DFT results

ZnSe(001) with a Rh3Se8 overlayer by r2SCAN with HSE06 band edges (remark: this method failed its lab check) -> Φ_Bn 1.69 eV, Φ_Bp 0.60 eV
VWAsP (Pmn21) by DFT-r2SCAN -> V 3d PDOS per atom integrated over occupied states 4.0, band center ε_3d − E_F of occupied V states -2.19 eV, W 5d PDOS per atom integrated over occupied states 5.2, band center ε_5d − E_F of occupied W states -3.27 eV, As 4s PDOS per atom integrated over occupied states 1.6, band center ε_4s − E_F of occupied As states -12.08 eV
MgGa (I41/a) by DFT-r2SCAN -> phonon contribution to the resistivity at room temperature along the best-conducting axis 20.14 micro-ohm cm
V3Rh7 (C2/m) by vdW-DF3-opt2 -> near-Fermi-level density of states (DOS, window half-width ≈ 0.2 eV) 0.853 states/eV per atom
BiAuOSe (P21) by DFT-r2SCAN -> Bi 6s PDOS per atom integrated over occupied states 1.8, occupied Bi 6s band centre relative to the VBM -9.71 eV, Bi 6p PDOS per atom integrated over occupied states 1.6, occupied Bi 6p band centre relative to the VBM -4.28 eV, Au 5d PDOS per atom integrated over occupied states 9.6, occupied Au 5d band centre relative to the VBM -3.23 eV
InP2O2N3 (Cm) by DFT-r2SCAN -> G 67 GPa, E-modulus 176 GPa
Ag3Te2Se (Immm) by DFT-r2SCAN -> unscreened plasma frequency 6.09 eV, rms electron group velocity at E_F 7.78 ×10⁵ m/s, bulk resistivity × electron mean free path 10.7 ×10⁻¹⁶ Ω m², ω_p,min 5.59 eV, ω_p,max 6.53 eV, ρλ along the most favorable axis 9.31 ×10⁻¹⁶ Ω m²
Nb4Se3S5 (Cm) by r2SCAN+D3(BJ) -> lowest optical-branch frequency at the BZ center (negative for an imaginary mode) 116.3 1/cm
TlSe-type InGaTe2 (I4/mcm), -2% biaxial strain in the (110) plane by DFT-r2SCAN -> volume 30 Å3/atom
maucherite (Ni11As8) by DFT-r2SCAN -> L* (CIELAB colour) 78, a* coordinate in CIELAB color space 2, CIE b* 7, CIELAB chroma C* 7
Zn2(O2)F4 (C2/m) by r2SCAN+rVV10 -> hull distance 71 meV atom⁻¹, E_coh 3.49 eV atom⁻¹, mass per unit volume 3.93 g/cm3
Au(111)/FeSi-type RhSi(110) stack by r2SCAN+rVV10 -> interface spacing 1.75 Å